Calculated properties

[r2SCAN+rVV10] ZnO (remark: the highest polar mode's): TO phonon at Γ = 406 cm⁻¹; vs measured: zone-centre TO phonon = 378 cm⁻¹ (single crystal, A1, inelastic neutron scattering)